DFT results

When tetragonal Ag1 Hf3 [P4/mmm, No. 123] is calculated with HSE06, the cell volume V is 85.12 Å³ and the number of atoms in the cell is 4.
When calcite (CaCO3) is calculated with r2SCAN, the unit cell volume (hexagonal axes) is 367.8 Å³, the number of formula units Z is 6 and the volume per atom is 12.26 Å³.
When In2AlP3 [P-3m1] is calculated with CHGNet 0.3.0 (machine-learned potential), the conventional cell volume is 119.3 Å³, the number of formula units Z is 1 and the volume per atom is 19.89 Å³.
When tetragonal Mg1 P1 Pt5 [P4/mmm, No. 123] is calculated with SevenNet-l3i5 (machine-learned potential), the cell volume is 109.3 Å³ and the number of atoms in the cell is 7.
When cubic Cu3 Si1 [Pm-3m, No. 221] is calculated with PBEsol, the volume of the conventional unit cell (4 atoms) is 46.25 Å³.
When monoclinic In3 Ir4 Sn3 [P2/m, No. 10] is calculated with PET-OMat-S (machine-learned potential), the volume of the conventional unit cell (10 atoms) is 201.1 Å³.
We ran PBEsol on tetragonal N2 Sc1 Y1 [P4/mmm, No. 123] and found that its conventional cell volume is 51.34 Å³ and its number of atoms in the cell is 4.
When rhombohedral C3 Ge1 Si3 Sn1 [R3m, No. 160] is calculated with PET-OMAD-S (machine-learned potential), the cell volume (hexagonal axes, 24 atoms) is 334.4 Å³ and the volume per atom is 13.94 Å³.
We ran r2SCAN on monoclinic Ge1 Ni2 Si1 [P2_1/m, No. 11] and found that its unit cell volume is 100.9 Å³, its number of formula units Z is 2 and its volume per atom is 12.61 Å³.
When cubic F6 Hg4 Se1 [Fd-3m, No. 227] is calculated with r2SCAN, the volume of the conventional unit cell (88 atoms) is 1544 Å³.
We ran AM05 on tetragonal ordered Mg0.25Hg0.5Zn0.25Se [I-42m, No. 121] and found that its unit-cell volume is 440.8 Å³ and its number of atoms in the cell is 16.
When trigonal C1 P1 Sb2 Zr4 [P-3m1, No. 164] is calculated with PET-OMat-S (machine-learned potential), the unit cell volume (8 atoms) is 157.4 Å³.
We ran r2SCAN on monoclinic ordered Ge1.5Si1.5N4 [C2, No. 5] and found that its cell volume is 291.0 Å³ and its number of atoms in the cell is 28.
When tetragonal Ba1 O1 Se1 Sr1 [P4/mmm, No. 123] is calculated with MACE-MPA-0+D3(BJ) (machine-learned potential), the cell volume is 107.0 Å³ and the number of formula units Z is 1.
When cubic O1 Sc3 Zn1 [Pm-3m, No. 221] is calculated with r2SCAN, the unit cell volume is 82.10 Å³ and the number of formula units Z is 1.
We ran PBEsol on trigonal Al1 As2 In1 [P3m1, No. 156] and found that its volume of the unit cell is 101.8 Å³ and its number of formula units Z is 1.
We ran MACE-MPA-0 (machine-learned potential) on monoclinic B2 Ge3 P2 Si1 [C2, No. 5] and found that its unit-cell volume is 260.9 Å³ and its number of formula units Z is 2.
We ran r2SCAN on rhombohedral Nd3 O6 Sc1 [R-3, No. 148] and found that its volume of the conventional unit cell (hexagonal axes, 60 atoms) is 943.2 Å³.
We ran HSE06 on pyrite-type GeN2 and found that its cell volume V is 101.0 Å³, its number of formula units Z is 4 and its volume per atom is 8.418 Å³.
We ran HSE12s on monoclinic Ir1 Si1 [P2_1/c, No. 14] and found that its volume of the conventional unit cell is 107.9 Å³, its number of formula units Z is 4 and its volume per atom is 13.49 Å³.
We ran rev-vdW-DF2 on trigonal Hf1 S1 Se1 [P3m1, No. 156] and found that its volume of the unit cell (3 atoms) is 70.17 Å³.
We ran r2SCAN0 on BaSr26O27 [Fm-3m] and found that its unit cell volume is 3696 Å³ and its number of formula units Z is 4.
We ran r2SCAN+rVV10 on monoclinic Al2 Se6 Zn3 [C2, No. 5] and found that its volume of the unit cell is 511.3 Å³, its number of atoms in the cell is 22 and its volume per atom is 23.24 Å³.
When monoclinic O7 Os1 Sb2 [Cc, No. 9] is calculated with r2SCAN+rVV10, the volume of the conventional unit cell is 463.2 Å³ and the number of formula units Z is 4.
When orthorhombic O4 Sn1 Zr1 [Cmmm, No. 65] is calculated with PBEsol, the unit cell volume is 150.3 Å³ and the number of formula units Z is 2.
We ran SevenNet-0 (machine-learned potential) on orthorhombic Ag1 In1 Te2 [Pmn2_1, No. 31] and found that its volume of the conventional unit cell is 284.0 Å³ and its number of atoms in the cell is 8.
When orthorhombic Ag2 Ge1 Pb1 Sr1 [Imm2, No. 44] is calculated with PET-OMat-S (machine-learned potential), the volume of the conventional unit cell (10 atoms) is 253.4 Å³.
When monoclinic K2 O6 P1 V1 [Pc, No. 7] is calculated with r2SCAN, the cell volume V is 307.4 Å³ and the number of atoms in the cell is 20.
We ran HSE06 on tetragonal Fe1 In3 [P4_2/mnm, No. 136] (remark: doubtful: a missing or small moment may come from starting with too little spin, or none) and found that its unit-cell volume (16 atoms) is 329.6 Å³.
When Nb4W2CoCu [R-3m] is calculated with PBEsol, the cell volume V (hexagonal axes, Z = 3) is 373.7 Å³.
When InSe [R-3m] is calculated with r2SCAN+D3(BJ), the unit cell volume (hexagonal axes) is 356.4 Å³ and the number of atoms in the cell is 12.
When triclinic Hg3 O8 Re2 [P-1, No. 2] is calculated with r2SCAN+rVV10, the conventional cell volume is 232.6 Å³ and the number of atoms in the cell is 13.